WMo2TaO8 (tungsten molybdenum tantalum oxide) in No. 10; r2SCAN meta-GGA; cell volume (Z = 1) 135.1 Å³
Ge1 Se1 Sn4 Te4 in No. 160; r²SCAN+rVV10; cell volume (hexagonal axes) 903.6 Å³; number of atoms in the cell 30
Zn3SeTe2 in I4/mmm; GGA-PBEsol; cell volume (Z = 2) 257.0 Å³; volume per atom 21.42 Å³
CsRbNa2S2 (cesium rubidium sodium sulfide) in No. 99; M06-SX; cell volume 176.7 Å³; number of formula units Z 1
NbV4C4 (niobium vanadium carbide) in No. 87; GGA-PBEsol; cell volume (18 atoms) 181.8 Å³
V-Ni-Cd compound VNi6Cd in No. 123; N12; cell volume 92.99 Å³; number of formula units Z 1
DyH3 in P63/mmc; r2SCAN meta-GGA; cell volume (8 atoms) 76.10 Å³
B4 Mn3 O12 in No. 155; GGA-PBE; cell volume (hexagonal axes) 562.6 Å³; number of formula units Z 3
Zn3S2Te in I-4m2; r²SCAN-L; cell volume 268.3 Å³; number of atoms in the cell 12
LaZn2GeSb in P4/nmm; r2SCAN meta-GGA; cell volume (Z = 2) 224.2 Å³
Al7Sb (aluminum antimonide) in No. 187; r2SCAN meta-GGA; cell volume 141.4 Å³; number of atoms in the cell 8
CrB-type CaSi in No. 63; PET-MAD-S 1.6 (machine-learned potential); cell volume (Z = 4) 190.2 Å³; volume per atom 23.78 Å³
Ca6 Co1 Ni1 O12 Ti2 in No. 155; SevenNet-l3i5 (machine-learned potential); cell volume (hexagonal axes) 813.5 Å³; number of formula units Z 3
Ce2Ir5B4 (cerium iridium boride) in No. 69; r2SCAN meta-GGA; cell volume (44 atoms) 622.6 Å³
Ba3MgCd2O6 (barium magnesium cadmium oxide) in No. 5; r2SCAN meta-GGA; cell volume (Z = 2) 446.4 Å³; volume per atom 18.60 Å³
LaGeBO5 stillwellite in No. 144; r2SCAN meta-GGA; cell volume 293.3 Å³; number of formula units Z 3; volume per atom 12.22 Å³